DFT results

PBE+SOC run on MgGePBi (No. 160) (remark: doubtful) finished: density of states within about 0.2 eV of the Fermi level = 0.377 states/eV per atom